Q: What does r2SCAN+SOC give for GaAl3P3As [Pm]?
A: The unit cell volume is 168.5 Å³, the number of formula units Z is 1 and the volume per atom is 21.06 Å³.

Q: What does PBEsol give for tetragonal AlB$_{4}$N$_{5}$ [#119]?
A: The unit cell volume (Z = 2) is 133.6 Å³ and the volume per atom is 6.679 Å³.

Q: What does r2SCAN give for tetragonal BeHg$_{4}$Te$_{5}$ [#82]?
A: The unit cell volume is 648.1 Å³ and the number of formula units Z is 2.

Q: What does LDA give for Cd2SiGeP4 [I-4]?
A: The unit cell volume is 334.8 Å³ and the number of atoms in the cell is 16.

Task: estimate the r2SCAN+rVV10 result for rhombohedral sodium bismuth sulfide [#166].
Answer: unit cell volume (hexagonal axes, Z = 3) 280.7 Å³

Task: estimate the PBEsol result for orthorhombic WIrCoNi [#47].
Answer: unit cell volume 49.87 Å³ and number of formula units Z 1

Q: What does r2SCAN give for hcp yttrium [#194]?
A: The unit cell volume is 67.00 Å³, the number of atoms in the cell is 2 and the volume per atom is 33.50 Å³.

Q: What does r2SCAN give for CaP2GeO6 [R-3] (remark: doubtful: the cell's symmetry or starting geometry may have kept it from a lower structure)?
A: The unit cell volume (hexagonal axes) is 410.8 Å³ and the number of atoms in the cell is 30.

Q: What does r2SCAN+rVV10 give for Zr3PdPt2Sn3 [P3m1]?
A: The unit cell volume is 192.2 Å³ and the number of atoms in the cell is 9.

Q: What does rev-vdW-DF2 give for tetragonal tellurium dioxide [#113]?
A: The unit cell volume is 100.5 Å³, the number of formula units Z is 2 and the volume per atom is 16.75 Å³.

Q: What does r2SCAN+rVV10 give for SnGe3Si6 [Imm2]?
A: The unit cell volume is 439.4 Å³ and the number of formula units Z is 2.

Task: estimate the r2SCAN+rVV10 result for trigonal HgZn$_{7}$S$_{8}$ [#156].
Answer: unit cell volume 320.8 Å³, number of formula units Z 1 and volume per atom 20.05 Å³

Q: What does PBEsol give for cubic Y$_{3}$ZnN [#221]?
A: The unit cell volume (Z = 1) is 104.8 Å³.

Q: What does r2SCAN give for MnNbF6 [P-1]?
A: The unit cell volume (Z = 1) is 117.7 Å³ and the volume per atom is 14.71 Å³.

Task: estimate the r2SCAN result for triclinic Pd$_{2}$Al$_{13}$ [#2].
Answer: unit cell volume (Z = 1) 232.7 Å³

Q: What does r2SCAN give for hexagonal Mg$_{3}$Pt$_{2}$AuIn$_{3}$ [#189]?
A: The unit cell volume (9 atoms) is 172.6 Å³ and the volume per atom is 19.18 Å³.

Task: estimate the SevenNet-0 (machine-learned potential) result for rutile-type zinc fluoride.
Answer: unit cell volume (6 atoms) 73.38 Å³

Task: estimate the r2SCAN result for Pd2AuMg [P42/mmc].
Answer: unit cell volume (Z = 4) 254.9 Å³

Task: estimate the r2SCAN result for hexagonal ScMoB$_{4}$ [#191].
Answer: unit cell volume 55.20 Å³, number of atoms in the cell 6 and volume per atom 9.200 Å³

Task: estimate the LDA result for antifluorite rubidium sulfide [#225].
Answer: unit cell volume (Z = 4) 427.4 Å³

Q: What does r2SCAN give for 3R-boron nitride?
A: The unit cell volume (hexagonal axes) is 55.74 Å³ and the number of formula units Z is 3.

Task: estimate the PBE result for cubic Fe$_{3}$Ni$_{8}$Si$_{5}$ [#221].
Answer: unit cell volume (Z = 1) 179.0 Å³

Task: estimate the SevenNet-0 (machine-learned potential) result for RuRh4Al5 [P4/mmm].
Answer: unit cell volume (Z = 1) 135.6 Å³

Q: What does rev-vdW-DF2 give for orthorhombic TeSeO$_{4}$ [#26]?
A: The unit cell volume is 175.0 Å³ and the number of atoms in the cell is 12.